Within r²SCAN, cubic MgAg2In (Fm-3m) is found to have a r2SCAN plasma frequency of 7.72 eV, a 300 K resistivity of 8-nm-wide square nanowires calculated with the r²SCAN functional of 20.4 μΩ cm, a phonon-limited resistivity at 77 K from the Ziman formula (r2SCAN) of 1.31 μΩ cm, a phonon-limited temperature coefficient of resistivity α (r2SCAN, 300 K) of 0.34 % per K, a r2SCAN Drude scattering time τ at 300 K of 13.5 fs and a r2SCAN electrical resistivity anisotropy ratio (max/min) of 1. Within r²SCAN, hexagonal LaPt5 (P6/mmm) is found to have a r2SCAN plasma frequency of 4.99 eV, a 300 K resistivity of 8-nm-wide square nanowires calculated with the r²SCAN functional of 19.4 μΩ cm, a phonon-limited resistivity at 77 K from the Ziman formula (r2SCAN) of 4.65 μΩ cm, a phonon-limited temperature coefficient of resistivity α (r2SCAN, 300 K) of 0.34 % per K, a r2SCAN Drude scattering time τ at 300 K of 8.8 fs and a r2SCAN electrical resistivity anisotropy ratio (max/min) of 2.14. trigonal diniobium carbide (Nb2C) (P-3m1) was studied in r²SCAN, where its r2SCAN plasma frequency equals 3.12 eV, its 300 K resistivity of 8-nm-wide square nanowires calculated with the r²SCAN functional equals 51.9 μΩ cm, its phonon-limited resistivity at 77 K from the Ziman formula (r2SCAN) equals 2.51 μΩ cm, its phonon-limited temperature coefficient of resistivity α (r2SCAN, 300 K) equals 0.41 % per K, its r2SCAN Drude scattering time τ at 300 K equals 21.6 fs and its r2SCAN electrical resistivity anisotropy ratio (max/min) equals 1.19. PaPt5 (F-43m) was studied in r²SCAN, where its r2SCAN plasma frequency equals 3.32 eV, its 300 K resistivity of 8-nm-wide square nanowires calculated with the r²SCAN functional equals 64.1 μΩ cm, its phonon-limited resistivity at 77 K from the Ziman formula (r2SCAN) equals 7.81 μΩ cm, its phonon-limited temperature coefficient of resistivity α (r2SCAN, 300 K) equals 0.34 % per K, its electron momentum relaxation time at 300 K (Drude model) equals 12.6 fs and its r2SCAN electrical resistivity anisotropy ratio (max/min) equals 1. tetragonal MgIr4Al3 (I4/mmm) was studied in r²SCAN, where its r2SCAN plasma frequency equals 6.03 eV, its 300 K resistivity of 8-nm-wide square nanowires calculated with the r²SCAN functional equals 15.2 μΩ cm, its electron-phonon resistivity at 77 K in the Ziman approximation equals 0.22 μΩ cm, its phonon-limited temperature coefficient of resistivity α (r2SCAN, 300 K) equals 0.39 % per K, its r2SCAN Drude scattering time τ at 300 K equals 84.6 fs and its r2SCAN electrical resistivity anisotropy ratio (max/min) equals 1.04. Within r²SCAN, LaAl2Si2 (P-3m1) is found to have a r2SCAN plasma frequency of 4.36 eV, a 300 K resistivity of 8-nm-wide square nanowires calculated with the r²SCAN functional of 26.6 μΩ cm, a phonon-limited resistivity at 77 K from the Ziman formula (r2SCAN) of 2.78 μΩ cm, a phonon-limited temperature coefficient of resistivity α (r2SCAN, 300 K) of 0.38 % per K, a r2SCAN Drude scattering time τ at 300 K of 12.6 fs and a maximum-to-minimum directional resistivity ratio of 5.97.